DFT results

Si2BP (space group P2221); DFT-r2SCAN; shear modulus of elasticity: 100 GPa; E-modulus: 234 GPa
Ni<sub>8</sub>SbAs<sub>2</sub> (space group C2/m); DFT-r2SCAN; interband imaginary permittivity ε″ at 3 eV: 11; interband imaginary permittivity ε″ at 5 eV: 7.2
ScZrS (space group P4/nmm), (100) surface, 5.4 Å film; DFT-PBEsol; surface energy γ: 1.43 J m⁻²
Ba<sub>2</sub>ZnZrSe<sub>5</sub> (barium zinc zirconium selenide) (space group Cmc2<sub>1</sub>); r2SCAN+rVV10; shear modulus of elasticity: 23.8 GPa; E-modulus: 60.7 GPa; Poisson ratio: 0.27; ρ<sub>calc</sub>: 5.49 g/cc; bulk modulus: 43.7 GPa; universal anisotropy index A^U: 0.67
KTbS<sub>2</sub> (potassium terbium sulfide) (space group R-3m), p-type carriers; r2SCAN with spin–orbit coupling; maximum S²σ/τ at 300 K: 7.9 ×10¹⁰ W/(m K² s); maximum S²σ/τ at 600 K: 20 ×10¹⁰ W/(m K² s); maximum S²σ/τ at 900 K: 39 ×10¹⁰ W/(m K² s)
Cu<sub>2</sub>Ga<sub>2</sub>TeS<sub>3</sub> (space group C2), p-type carriers; r2SCAN with spin–orbit coupling (remark: The undoped crystal's own electrons and holes change the coefficient by 10 μV/K or more up to 10¹⁸ per cm³ at 900 K, and the second set's often at heavier doping and lower temperature too. Those values hang on the gap, and on giving electrons and holes the same relaxation time. r2SCAN usually makes a gap too narrow. HSE06 gives these bands a gap of 1.74 eV); thermopower at 600 K for a doping level of 1e+18 cm⁻³: 645 μV K⁻¹; thermopower at 600 K for a doping level of 1e+19 cm⁻³: 449 μV K⁻¹; thermopower at 600 K for a doping level of 1e+20 cm⁻³: 268 μV K⁻¹; thermopower at 600 K for a doping level of 1e+21 cm⁻³: 137 μV K⁻¹
intermetallic La<sub>8</sub>RuSn<sub>2</sub> (space group C2/m); DFT-r2SCAN; occupation n_5s per Sn atom: 1.3; band center ε_5s − E<sub>F</sub> of occupied Sn states: -7.25 eV; occupation n_5p per Sn atom: 2.8; band center ε_5p − E<sub>F</sub> of occupied Sn states: -2.03 eV
Fe<sub>3</sub>Al<sub>2</sub>Si<sub>3</sub>(001) (P-1) contacted by MoSi<sub>2</sub>(110) (I4/mmm); r2SCAN+rVV10 with HSE06 band edges (remark: this method failed a lab check: a barrier's change between two metals on one substrate); E<sub>c</sub> − E<sub>F</sub> at the interface: 0.77 eV; E<sub>F</sub> − E<sub>v</sub> at the interface: 0.24 eV
Ba<sub>2</sub>MgBiSb (barium magnesium bismuth antimonide) (space group Cmc2<sub>1</sub>); r2SCAN+rVV10 shifted to the HSE06 gap; n<sub>a</sub>(589 nm): 3.97; index of refraction for b-polarized light (589 nm): 4.08; refractive index along the c axis at 589 nm: 4.22
Ni3In2 (space group Fddd); DFT-PBEsol; formation energy per atom: 0.09 eV atom⁻¹
gray Se; derived from diffusion Monte Carlo on cohesion (with LDA's fixed nodes) and from the RPA on formation and cohesion (on r2SCAN's orbitals); RPA underbinding in the cohesive energy: 0.06 eV atom⁻¹
Fe2IrRh3Pt3 (space group Cm), +1% biaxial strain in the (010) plane; DFT-PBEsol (remark: not the ground state); net magnetization: 0.71 μB/atom